DFT results

| Crystal | Symmetry | Case | Theory | ΔE_O* (r2SCAN) [eV] |
|---|---|---|---|---|
| triclinic Fe7Al12 intermetallic | P-1, triclinic | (10-1)-oriented surface, slab: large | DFT (r2SCAN) | -1.598 |